We ran rMS-RPBEl on tetragonal Sc3TiPd4 [I4/mmm] (-2% (001) biaxial strain) and found that its electronic density of states near the Fermi level (within about 0.2 eV) is 0.845 states/eV per atom.
We ran DFT-PBEsol on trigonal BaLaAu2As2 [P-3m1] (with the lattice vectors of BaLaNi2As2) and found that its electronic density of states near the Fermi level (within about 0.2 eV) is 0.359 states/eV per atom, its Drude ħω_p (rms average over x, y and z) is 2.690 eV, its free-carrier plasma energy in the ab plane is 3.196 eV, its direction-averaged resistivity scaling figure of merit (ρ0λ) is 30.10 10⁻¹⁶ Ω m² and its ρλ perpendicular to the c-axis is 21.62 10⁻¹⁶ Ω m².
We ran DFT-PBEsol on orthorhombic BaIr2Ga5 [Immm] and found that its electronic density of states near the Fermi level (within about 0.2 eV) is 0.446 states/eV per atom, its Voigt–Reuss–Hill shear modulus is 35.95 GPa, its polycrystalline Young's modulus (Hill) is 88.27 GPa, its Hill-averaged Poisson ratio is 0.228, its longitudinal acoustic velocity (polycrystalline average) is 3.313 km/s and its transverse wave speed cT in a polycrystalline solid is 1.967 km/s.
When tetragonal Ca2RuNiGe2 [P-4m2] is calculated with DFT-PBEsol, the electronic density of states near the Fermi level (within about 0.2 eV) is 0.608 states/eV per atom, the Voigt–Reuss–Hill shear modulus is 40.44 GPa, the polycrystalline Young's modulus (Hill) is 100.9 GPa, the C11 is 141.2 GPa, the C12 is 50.32 GPa and the C13 is 48.68 GPa.
We ran DFT-r2SCAN on tetragonal RuRhNiAl3 [P4mm] and found that its electronic density of states near the Fermi level (within about 0.2 eV) is 0.259 states/eV per atom, its Drude ħω_p (rms average over x, y and z) is 4.405 eV, its free-carrier plasma energy in the ab plane is 4.663 eV, its Drude plasma energy ħω_p along the c axis is 3.838 eV, its direction-averaged resistivity scaling figure of merit (ρ0λ) is 16.78 10⁻¹⁶ Ω m² and its ρλ perpendicular to the c-axis is 13.99 10⁻¹⁶ Ω m².
When orthorhombic CaCu2 [Imma] (with the lattice vectors of CaAu2) is calculated with DFT-HSE06, the electronic density of states near the Fermi level (within about 0.2 eV) is 0.334 states/eV per atom.
When Sc2TeS [R-3m] is calculated with optB88-vdW, the electronic density of states near the Fermi level (within about 0.2 eV) is 0.489 states/eV per atom and the average vF is 2.681 10⁵ m/s.
When tetragonal Pd5PbAs [P4/mmm] (-0.8% (001) biaxial strain) is calculated with AM05 (remark: doubtful), the electronic density of states near the Fermi level (within about 0.2 eV) is 0.409 states/eV per atom.
We ran DFT-PBEsol on tetragonal Fe3Rh4Ge [P4/mmm] (P = 8 GPa) and found that its electronic density of states near the Fermi level (within about 0.2 eV) is 0.898 states/eV per atom, its degree of spin polarisation around EF is -57.60 % and its largest on-site spin moment is 3.100 Bohr magnetons.
When monoclinic Fe2PdNi6 [C2/m] is calculated with DFT-r2SCAN, the electronic density of states near the Fermi level (within about 0.2 eV) is 0.821 states/eV per atom, the degree of spin polarisation around EF is -65.87 % and the largest on-site spin moment is 3.193 Bohr magnetons.
When rhombohedral tantalum diselenide (TaSe2) [R-3m] (+1.6% (0001) biaxial strain) is calculated with r2SCAN+rVV10, the electronic density of states near the Fermi level (within about 0.2 eV) is 0.587 states/eV per atom and the average vF is 4.692 10⁵ m/s.
We ran vdW-DF2 on the (010) surface of Sc3Rh [Pnma] (12.6 Å film) and found that its electronic density of states near the Fermi level (within about 0.2 eV) is 1.328 states/eV per atom.